DFT results

1. ordered Cd0.4Zn0.6Se (space group I-4m2), Au dopant on a Zn site (AuZn) (site 1 of 2), 1/9 substitution: MS-PBEl (remark: doubtful: it includes the strain energy of another functional's geometry) substitution energy 2.24 eV
2. intermetallic Ca4AuAg2 (space group R-3m), Pt dopant on an Ag site (PtAg), 1/8 substitution: PET-OMat-S (machine-learned potential) substitution energy -1.52 eV